Tl3SbS3 (Cm) by r²SCAN -> Tl-site bond length averaged over the 4 nearest neighbours 2.676 Å